Formula & Symmetry & Case & Theory & Remark & Least direct gap by G0W0 from r2SCAN [eV] & Excess of the least direct gap over the band gap by G0W0 from r2SCAN [eV] & measured \\
\hline
K2Se2O7 & C2/c & start: r²SCAN & G0W0@r2SCAN & - & 7.34 & 0.08 & - \\
CaY$_{2}$Te$_{4}$ & Pnma, #62 & start: r²SCAN & G0W0@r2SCAN & - & 2.70 & 0.00 & - \\
α′-Ga$_{2}$S$_{3}$ & Cc, #9 & - & G0W0@r2SCAN & - & 3.35 & 0.00 & band gap = 3.2 eV \\
hexagonal DyInO$_{3}$ & - & - & G0W0@r2SCAN & 4f levels left out & 4.23 & 0.28 & - \\